Calculated properties

- sodium indium rhenium oxide Na2InReO6 in P21/c: r2SCAN K_0 116 GPa
- chalcopyrite copper aluminum ditelluride: PET-OMAD-S (machine-learned potential) K_0 56 GPa
- B1 lithium bromide: PBEsol K_0 29 GPa [experiment: bulk modulus 24.3 GPa (piston volume)]
- 2H-SiC in P63mc, at 6 GPa: PBEsol K_0 246 GPa [experiment: SiC (β (3C), F-43m) at ambient pressure: bulk modulus 211 GPa (298 K, from elastic constants)]
- Cd4Se3S in P-43m: PET-OMAD-S (machine-learned potential) K_0 53 GPa
- aluminum indium antimonide AlIn3Sb4 in P-43m: PBEsol K_0 44 GPa
- B4P3N in Cm: GFN1-xTB (tight binding) K_0 187 GPa
- Zn3Cd3S2Se2Te2 in Pc, 2 + 2 superlattice: Stillinger-Weber (force field) K_0 64 GPa
- sodium tin nitride NaSnN in P63mc: PBEsol K_0 58 GPa
- cubic lithium antimonide, -2.25% [111] uniaxial strain: PBEsol K_0 37 GPa
- intermetallic HfMnNi2 in Fm-3m: r2SCAN K_0 157 GPa
- zincblende tantalum carbide: PBEsol K_0 237 GPa [experiment: TaC (Fm-3m): bulk modulus 330 GPa]
- rhenium ruthenium boride Re5RuB2 in Cm: r2SCAN K_0 374 GPa
- body-centered cubic barium, pressure: 1.5 GPa: PET-OMAD-S (machine-learned potential) K_0 13 GPa [experiment: Ba (Im-3m) at ambient pressure: bulk modulus 10 GPa]
- 2H-CuInO2 in P63/mmc: PBEsol K_0 137 GPa
- AcBO3 in R3m: r2SCAN K_0 84 GPa
- cadmium germanium nitride in R-3m: PBEsol K_0 189 GPa
- rocksalt strontium telluride in Fm-3m, pressure: 0.5 GPa: PBEsol K_0 38 GPa [experiment: SrTe (Fm-3m) at ambient pressure: bulk modulus 40 GPa]
- intermetallic LiLu2In in Fm-3m: r2SCAN K_0 56 GPa
- hafnium tungsten carbide HfWC in P3m1: PBEsol K_0 248 GPa
- intermetallic ThCoIn in Pnma, NM calculation: r2SCAN K_0 101 GPa
- intermetallic LiTaPt2 in C2/m: r2SCAN K_0 111 GPa
- TaMo2 in P-3m1: EAM (force field) K_0 245 GPa
- Sn2GeSi5 in Cmm2: MACE-MPA-0 (machine-learned potential) K_0 69 GPa